Calculated properties

## monoclinic V2AgKO6 (space group C2/c, No. 15), N on the O site
r2SCAN, against HSE06's band edges results
dopant acceptor level above the VBM: 1.77 eV
deepest defect energy level (above the VBM or below the CBM, whichever is closer): 1.70 eV